r²SCAN+rVV10 run on film of Ti5Si4(001) on Ca4As2O(001) (remark: this method failed a lab check: work of separation) finished: separation work = 1.83 J m-2
r²SCAN+rVV10 run on film of SrPd2(111) on Pt(111) finished: separation work = 2.92 J m-2, shortest interatomic distance across the interface = 2.72 Å, work function of the film minus that of the substrate = -2.98 eV
r²SCAN+rVV10 run on film of CaSe(100) on Ba2CaWO6(001) finished: separation work = 1.17 J m-2, shortest interatomic distance across the interface = 2.26 Å, interface dipole potential = 2.04 eV
r²SCAN+rVV10 run on R-3m PtCoO2(0001) on C2/m Hf2Te(100) finished: separation work = 4.75 J m-2, shortest interatomic distance across the interface = 2.49 Å, work function of the film minus that of the substrate = 1.18 eV
r²SCAN+rVV10 run on film of KLuS2(0001) on Ta3N5(001) finished: separation work = 0.73 J m-2, shortest interatomic distance across the interface = 2.62 Å, interface dipole potential = -3.23 eV
r²SCAN+rVV10 run on film of InGaO3(11-20) on ZnIn2Se4(100) finished: separation work = 0.36 J m-2, shortest interatomic distance across the interface = 2.78 Å, interface dipole potential = 0.23 eV
r²SCAN+rVV10 run on film of Ba5Sb4(001) on tetragonal GeO2(100) finished: separation work = 0.791 J m-2, shortest interatomic distance across the interface = 2.75 Å, interface dipole potential = -2.99 eV
r²SCAN+rVV10 run on P63/mmc Zn(0001) on P3121 AlPO4(0001) (remark: this method failed a lab check: work of separation) finished: separation work = 0.65 J m-2
r²SCAN+rVV10 run on film of ZnIn2Se4(100) on K2MgH4(001) finished: separation work = 0.205 J m-2, shortest interatomic distance across the interface = 3.14 Å, interface dipole potential = 0.896 eV
r²SCAN+rVV10 run on Sb(0001) on Ta2C(01−12) (anti-CdI2 structure) finished: ideal work of separation (W_sep) = 1.40 J m-2, equilibrium contact angle = 0 degrees, interface distance d_int = 2.35 Å
r²SCAN+rVV10 run on film of HfSi(110) on FeSi(110) (remark: this method failed a lab check: work of separation) finished: separation work = 3.49 J m-2
r²SCAN+rVV10 run on film of Si(110) on Ag2GeO3(001) finished: separation work = 2.57 J m-2, shortest interatomic distance across the interface = 1.65 Å, interface dipole potential = -0.55 eV
r²SCAN+rVV10 run on Ta(110) on Ti5Si3(10−10) (Mn5Si3 structure) finished: ideal work of separation (W_sep) = 4.37 J m-2, metal–substrate work of adhesion W_a (not exceeding 2σ_metal) = 4.37 J m-2, equilibrium contact angle = 58 degrees, interface distance d_int = 1.97 Å
r²SCAN+rVV10 run on Fm-3m Al(100) on I4/mmm Ba2SnO4(001), fit 2 (remark: this method failed a lab check: work of separation) finished: separation work = 0.791 J m-2
r²SCAN+rVV10 run on film of LaSe(100) on MoP(10-11) finished: separation work = 2.42 J m-2, shortest interatomic distance across the interface = 2.70 Å, work function of the film minus that of the substrate = -2.08 eV
r²SCAN+rVV10 run on Cu(001)/4H-structured SiC(10−10) (remark: this method failed its lab check) finished: ideal work of separation (W_sep) = 2.94 J m-2, metal–substrate work of adhesion W_a (not exceeding 2σ_metal) = 2.94 J m-2, equilibrium contact angle = 63 degrees; vs observed: Cu on SiC: work of adhesion = 0.344 J/m² (ceramic, 1408 K, liquid metal, SiC hot-pressed with small B4C addition)